compound, space group, case, theory, remark, result
cubic InAl₃As₄, No. 215, "C dopant on an As site, in the growth environment that most promotes this defect", r2SCAN with HSE06 band edges, -, "E_f(q = 0, E_F = E_VBM) 2.31 eV; E_f(q = -1, E_F = E_VBM) 2.40 eV"
monoclinic Sr₂In₂O₅, No. 12, "O monovacancy, Wyckoff position 2a at (0, 0, 0), chemical potentials most favourable to the defect", r2SCAN with HSE06 band edges, -, "E_f(q = +2, E_F = E_VBM) -4.00 eV"
gamma-BiB3O6, P21/c, "Bi vacancy, in the growth that favours it most", r2SCAN with HSE06 band edges, -, "E_f(q = +1, E_F = E_VBM) 2.85 eV; E_f(q = -2, E_F = E_VBM) 7.21 eV; E_f(q = -3, E_F = E_VBM) 9.18 eV"
CuGaTeS, Cc, "interstitial H, in the growth that favours it most", r2SCAN with HSE06 band edges, further charges may be stable, "E_f(q = +1, E_F = E_VBM) 1.11 eV; E_f(q = 0, E_F = E_VBM) 2.08 eV; E_f(q = -1, E_F = E_VBM) 2.85 eV"